Calculated properties

Compound; Symmetry; System; Theory; Remark; Result
SrMo2Si2C; #123; -; PBEsol; -; electronic density of states near the Fermi level (within about 0.4 eV) 0.465 states/eV per atom
Ir3Sn7; #229; -; r2SCAN; -; electronic density of states near the Fermi level (within about 0.4 eV) 0.242 states/eV per atom
VNi2Zn; #123; -; HSE06; -; electronic density of states near the Fermi level (within about 0.4 eV) 0.428 states/eV per atom
Zr2PdAs3; #115; -; HISS; -; electronic density of states near the Fermi level (within about 0.4 eV) 0.285 states/eV per atom
Ta2W3C5; Amm2; -; r2SCAN; -; electronic density of states near the Fermi level (within about 0.4 eV) 0.482 states/eV per atom
Zn2SeS; P4/mmm; 1 + 1 superlattice; PBEsol; -; electronic density of states near the Fermi level (within about 0.4 eV) 0.299 states/eV per atom
MnFeNi4GaSi; #123; 1 + 1 superlattice; HSEsol; -; "electronic density of states near the Fermi level (within about 0.4 eV) 0.198 states/eV per atom; DOS spin polarization near EF 18.80 %; maximum spin magnetic moment on a single atom 3.953 μ_B"
Nb6WPt; #139; neutral Nb-on-Pt antisite, 32-atom cell; WC; -; electronic density of states near the Fermi level (within about 0.4 eV) 0.839 states/eV per atom
Nb3Si5C8; P3m1; Ta substituting for Nb (site 3 of 3), 16.7% Ta; r2SCAN; -; electronic density of states near the Fermi level (within about 0.4 eV) 0.316 states/eV per atom
Ir3RuO8; #148; -; r2SCAN; -; electronic density of states near the Fermi level (within about 0.4 eV) 0.606 states/eV per atom
ScTeS2; #11; -; r²SCAN+D3(BJ); doubtful; electronic density of states near the Fermi level (within about 0.4 eV) 0.185 states/eV per atom
Y3RhGa3Si2; #157; -; r2SCAN; -; electronic density of states near the Fermi level (within about 0.4 eV) 0.286 states/eV per atom